Calculated properties

We ran HSE on P [P21/m] and found that its cell volume is 516.6 Å³, its number of atoms in the cell is 20 and its volume per atom is 25.83 Å³.

We ran GGA-PBEsol on bcc Ta and found that its volume of the conventional unit cell (2 atoms) is 35.35 Å³.

We ran SevenNet-0 (machine-learned potential) on tetragonal MnPt₃ [P4/mmm, No. 123] and found that its conventional cell volume is 56.01 Å³ and its number of atoms in the cell is 4.

We ran PBE0 on cubic MgCl₂ [Fd3̄m, No. 227] and found that its cell volume V (Z = 16) is 1112 Å³ and its volume per atom is 23.17 Å³.

We ran r²SCAN on rhombohedral Tl₂BaZnF₆ [R3̄, No. 148] and found that its unit-cell volume (hexagonal axes, Z = 3) is 543.6 Å³.

We ran r²SCAN on Ta2Nb5Ga [I4/mmm] and found that its volume of the unit cell (Z = 2) is 284.3 Å³ and its volume per atom is 17.77 Å³.

When orthorhombic La₂AgSi [Amm2, No. 38] is calculated with r²SCAN, the volume of the conventional unit cell (Z = 2) is 222.1 Å³.

We ran rev-vdW-DF2 on triclinic N [P1̄, No. 2] (remark: doubtful) and found that its unit cell volume (4 atoms) is 83.90 Å³ and its volume per atom is 20.98 Å³.

When tetragonal GeSiC₂ [P4̄m2, No. 115] is calculated with r2SCAN+D3(BJ), the cell volume is 44.00 Å³, the number of formula units Z is 1 and the volume per atom is 11.00 Å³.

When monoclinic In₄Al₂NAs₅ [Pm, No. 6] is calculated with MACE-MPA-0 (machine-learned potential), the cell volume (Z = 1) is 295.8 Å³ and the volume per atom is 24.65 Å³.

We ran MACE-MPA-0 (machine-learned potential) on tetragonal CdCuOS [P4/nmm, No. 129] and found that its conventional cell volume (8 atoms) is 135.8 Å³.

When monoclinic Mg₅ZnS₂Te₄ [Cm, No. 8] is calculated with HISS, the conventional cell volume (Z = 2) is 688.0 Å³.